Calculated properties

formula, space group, theory, result
MgUF5 (magnesium uranium fluoride), C2/c, r2SCAN+U, mean Bader effective charge Q_B of Mg 1.80 e; mean Bader effective charge Q_B of U 2.40 e; mean Bader effective charge Q_B of F -0.84 e
Sc4Ni2AlGe4 (scandium nickel aluminum germanide), C2/m, DFT-r2SCAN, mean Bader effective charge Q_B of Sc 1.52 e; mean Bader effective charge Q_B of Ni -0.50 e; mean Bader effective charge Q_B of Al 0.54 e; mean Bader effective charge Q_B of Ge -1.41 e
Ta2WGe6 (tantalum tungsten germanide), C222, DFT-r2SCAN, mean Bader effective charge Q_B of Ta 1.04 e; mean Bader effective charge Q_B of W 0.40 e; mean Bader effective charge Q_B of Ge -0.41 e
intermetallic Sc4AgGaAl2, R-3m, DFT-r2SCAN, mean Bader effective charge Q_B of Sc 1.40 e; mean Bader effective charge Q_B of Ag -1.43 e; mean Bader effective charge Q_B of Ga -1.55 e; mean Bader effective charge Q_B of Al -1.30 e
SmNiSi3, Cmmm, DFT-r2SCAN, mean Bader effective charge Q_B of Sm 1.49 e; mean Bader effective charge Q_B of Ni -0.88 e; mean Bader effective charge Q_B of Si -0.20 e
intermetallic La3Pt4Al4, Immm, DFT-r2SCAN, mean Bader effective charge Q_B of La 1.51 e; mean Bader effective charge Q_B of Pt -2.73 e; mean Bader effective charge Q_B of Al 1.60 e
TlInBrCl, R3m, r2SCAN+rVV10, mean Bader effective charge Q_B of Tl 0.69 e; mean Bader effective charge Q_B of In 0.75 e; mean Bader effective charge Q_B of Br -0.69 e; mean Bader effective charge Q_B of Cl -0.75 e
intermetallic CePtBi, F-43m, r2SCAN+rVV10, mean Bader effective charge Q_B of Ce 1.54 e; mean Bader effective charge Q_B of Pt -1.29 e; mean Bader effective charge Q_B of Bi -0.25 e
intermetallic Ti7Al6, R-3m, DFT-r2SCAN, mean Bader effective charge Q_B of Ti 0.72 e; mean Bader effective charge Q_B of Al -0.84 e
Ca2YNbO6 (calcium yttrium niobium oxide), C2/m, DFT-r2SCAN, mean Bader effective charge Q_B of Ca 1.61 e; mean Bader effective charge Q_B of Y 2.21 e; mean Bader effective charge Q_B of Nb 2.88 e; mean Bader effective charge Q_B of O -1.38 e
C12H18Cl4N2, P-1, r2SCAN+rVV10, mean Bader effective charge Q_B of C 0.14 e; mean Bader effective charge Q_B of H 0.10 e; mean Bader effective charge Q_B of N -1.10 e; mean Bader effective charge Q_B of Cl -0.33 e
CsK2Au3As2 (cesium potassium gold arsenide), R-3m, r2SCAN+rVV10, mean Bader effective charge Q_B of Cs 0.74 e; mean Bader effective charge Q_B of K 0.79 e; mean Bader effective charge Q_B of Au -0.39 e; mean Bader effective charge Q_B of As -0.57 e
K4LiPu3O8 (potassium lithium plutonium oxide), C2/m, r2SCAN+U, mean Bader effective charge Q_B of K 0.81 e; mean Bader effective charge Q_B of Li 0.92 e; mean Bader effective charge Q_B of Pu 2.24 e; mean Bader effective charge Q_B of O -1.36 e
intermetallic Pd2Cu3, P4/mmm, DFT-r2SCAN, mean Bader effective charge Q_B of Pd -0.28 e; mean Bader effective charge Q_B of Cu 0.18 e
C18H38Cl4CrO4Zn2, P-1, r2SCAN+rVV10, mean Bader effective charge Q_B of Cr 1.45 e; mean Bader effective charge Q_B of Zn 1.05 e; mean Bader effective charge Q_B of H 0.03 e; mean Bader effective charge Q_B of C 0.14 e; mean Bader effective charge Q_B of O -1.12 e; mean Bader effective charge Q_B of Cl -0.70 e
YNiRuSi2 (yttrium nickel ruthenium silicide), I-4m2, DFT-r2SCAN, mean Bader effective charge Q_B of Y 1.74 e; mean Bader effective charge Q_B of Ni -0.45 e; mean Bader effective charge Q_B of Ru -1.29 e; mean Bader effective charge Q_B of Si 0.00 e
intermetallic CaZn2Al2, I4/mmm, DFT-r2SCAN, mean Bader effective charge Q_B of Ca 1.38 e; mean Bader effective charge Q_B of Zn -1.35 e; mean Bader effective charge Q_B of Al 0.66 e
Ni3B (nickel boride), Pnma, DFT-r2SCAN, mean Bader effective charge Q_B of Ni 0.08 e; mean Bader effective charge Q_B of B -0.23 e
Na3PuO4(OH)2, Fdd2, r2SCAN+U, mean Bader effective charge Q_B of Na 0.89 e; mean Bader effective charge Q_B of Pu 2.77 e; mean Bader effective charge Q_B of O -1.10 e; mean Bader effective charge Q_B of H 0.57 e
Sr2Co2O5 (strontium cobalt oxide), Cm, r2SCAN+U, mean Bader effective charge Q_B of Sr 1.62 e; mean Bader effective charge Q_B of Co 1.57 e; mean Bader effective charge Q_B of O -1.28 e
KPbHgCl5 (potassium lead mercury chloride), C2/c, r2SCAN+rVV10, mean Bader effective charge Q_B of K 0.88 e; mean Bader effective charge Q_B of Pb 1.34 e; mean Bader effective charge Q_B of Hg 0.90 e; mean Bader effective charge Q_B of Cl -0.62 e
intermetallic Ti6AlBi, Amm2, DFT-r2SCAN, mean Bader effective charge Q_B of Ti 0.48 e; mean Bader effective charge Q_B of Al -1.25 e; mean Bader effective charge Q_B of Bi -1.65 e
intermetallic NiRu3Rh2, P-1, DFT-r2SCAN, mean Bader effective charge Q_B of Ni 0.11 e; mean Bader effective charge Q_B of Ru 0.08 e; mean Bader effective charge Q_B of Rh -0.18 e
Sc2Cr2Ge2C, C2/m, DFT-r2SCAN, mean Bader effective charge Q_B of Sc 1.63 e; mean Bader effective charge Q_B of Cr 0.54 e; mean Bader effective charge Q_B of Ge -1.25 e; mean Bader effective charge Q_B of C -1.84 e
CaRuF6 (calcium ruthenium fluoride), C2/m, r2SCAN+rVV10, mean Bader effective charge Q_B of Ca 1.73 e; mean Bader effective charge Q_B of Ru 2.22 e; mean Bader effective charge Q_B of F -0.66 e
Ca4BiS2 (calcium bismuth sulfide), Cmcm, r2SCAN+rVV10, mean Bader effective charge Q_B of Ca 1.39 e; mean Bader effective charge Q_B of Bi -2.04 e; mean Bader effective charge Q_B of S -1.59 e
intermetallic TiWZn, P4/nmm, DFT-r2SCAN, mean Bader effective charge Q_B of Ti 1.19 e; mean Bader effective charge Q_B of W -0.70 e; mean Bader effective charge Q_B of Zn -0.49 e
Fr2MnF5 (francium manganese fluoride), P4/mmm, r2SCAN+U, mean Bader effective charge Q_B of Fr 0.95 e; mean Bader effective charge Q_B of Mn 2.02 e; mean Bader effective charge Q_B of F -0.78 e
Pu2Al3Ge (plutonium aluminum germanide), R-3m, DFT-r2SCAN, mean Bader effective charge Q_B of Pu 0.85 e; mean Bader effective charge Q_B of Al 0.00 e; mean Bader effective charge Q_B of Ge -1.70 e
TiNb2Ge (titanium niobium germanide), Cmcm, DFT-r2SCAN, mean Bader effective charge Q_B of Ti 1.27 e; mean Bader effective charge Q_B of Nb 0.16 e; mean Bader effective charge Q_B of Ge -1.59 e
HgPSe2S, P-1, r2SCAN+rVV10, mean Bader effective charge Q_B of Hg 0.47 e; mean Bader effective charge Q_B of P 0.89 e; mean Bader effective charge Q_B of Se -0.26 e; mean Bader effective charge Q_B of S -0.83 e
CaAgHgCl5 (calcium silver mercury chloride), C2/c, r2SCAN+rVV10, mean Bader effective charge Q_B of Ag 0.61 e; mean Bader effective charge Q_B of Ca 1.60 e; mean Bader effective charge Q_B of Hg 0.91 e; mean Bader effective charge Q_B of Cl -0.62 e